compound & space group & theory & volume of the unit cell [Å³] & number of atoms in the cell \\
\hline
OsReO6 & Fm-3m & r2SCAN & 418.2 & 32 \\
Rh₄Ni₅ & I4/mmm, no. 139 & PBEsol & 214.4 & 18 \\